Simulation summary

Task: estimate the PET-MAD-S 1.6 (machine-learned potential) result for Mo2Ru2CAs3 (P3m1).
Answer: cell volume V 111.7 Å³ and number of atoms in the cell 8

Q: What does DFT (LDA) give for TaCo (Pm-3m)?
A: The conventional cell volume is 26.87 Å³ and the number of atoms in the cell is 2.